Crystal & Symmetry & Method & Result \\
\hline
Ba₃Sr₂In₃ & No. 71 & r2SCAN & modulus of rigidity 12.7 GPa; Young's modulus 31.1 GPa; transverse contraction ratio 0.23; crystallographic density Dx 4.50 g/cm³; bulk modulus of elasticity 18.8 GPa; universal anisotropic index 0.53 \\
Mg₆Rh₅Pd & No. 65 & r2SCAN & modulus of rigidity 63.8 GPa; Young's modulus 163 GPa; transverse contraction ratio 0.28; crystallographic density Dx 7.14 g/cm³; bulk modulus of elasticity 124 GPa; universal anisotropic index 0.26 \\
Sr₅In₂Bi₆ & No. 55 & r2SCAN+rVV10 & modulus of rigidity 21.0 GPa; Young's modulus 51.9 GPa; transverse contraction ratio 0.24; crystallographic density Dx 6.94 g/cm³; bulk modulus of elasticity 32.6 GPa; universal anisotropic index 0.08 \\
Li₄Zr₃S₈ & No. 213 & r2SCAN & modulus of rigidity 29 GPa; Young's modulus 71 GPa \\
NbRuSb half-Heusler & - & r2SCAN & modulus of rigidity 73.2 GPa; Young's modulus 194 GPa; transverse contraction ratio 0.32; crystallographic density Dx 8.96 g/cm³; bulk modulus of elasticity 182 GPa; universal anisotropic index 0.00 \\
magnesium antimonate (MgSb₂O₆) & No. 12 & r2SCAN & modulus of rigidity 53 GPa; Young's modulus 138 GPa \\
Mg2RuB6 & Pbam & r2SCAN & modulus of rigidity 136 GPa; Young's modulus 332 GPa; transverse contraction ratio 0.22; crystallographic density Dx 4.24 g/cm³; bulk modulus of elasticity 195 GPa; universal anisotropic index 0.22 \\
PdHf₁₈Sn₅O₄₈ & No. 5 & r2SCAN & modulus of rigidity 82 GPa; Young's modulus 214 GPa \\
LaAgAs & No. 194 & r2SCAN & modulus of rigidity 39.1 GPa; Young's modulus 101 GPa; transverse contraction ratio 0.29; crystallographic density Dx 7.44 g/cm³; bulk modulus of elasticity 76.5 GPa; universal anisotropic index 0.29 \\
Li8Ag5 & I-43m & r2SCAN & modulus of rigidity 17 GPa; Young's modulus 45 GPa \\
YTa₄C₄ & No. 87 & r2SCAN & modulus of rigidity 158 GPa; Young's modulus 387 GPa; transverse contraction ratio 0.23; crystallographic density Dx 12.1 g/cm³; bulk modulus of elasticity 234 GPa; universal anisotropic index 0.35 \\
FePdPtCu & No. 119 & r2SCAN & modulus of rigidity 75.8 GPa; Young's modulus 202 GPa; transverse contraction ratio 0.33; crystallographic density Dx 12.9 g/cm³; bulk modulus of elasticity 201 GPa; universal anisotropic index 1.3 \\